orthorhombic RbNaO6 (space group I222) was studied in PBE, where its unit cell volume equals 534.2 Å³, its number of atoms in the cell equals 32 and its volume per atom equals 16.69 Å³.